{"compound": "rhombohedral ScTiO₃", "space_group": "#148", "method": "r²SCAN+U", "unit cell volume (hexagonal axes) [Å³]": 336.3, "number of atoms in the cell": 30, "volume per atom [Å³]": 11.21}
{"compound": "trigonal LiGaS₂", "space_group": "#152", "method": "r²SCAN+rVV10", "volume of the unit cell [Å³]": 231.1, "number of formula units Z": 3, "volume per atom [Å³]": 19.26}
{"compound": "hexagonal NaGeP", "space_group": "#186", "method": "PET-OMAD-S (machine-learned potential)", "volume of the unit cell [Å³]": 128.1, "number of atoms in the cell": 6}
{"compound": "monoclinic In₄Al₂As₅Sb", "space_group": "#8", "method": "PET-MAD-S 1.6 (machine-learned potential)", "conventional cell volume (24 atoms) [Å³]": 659.0}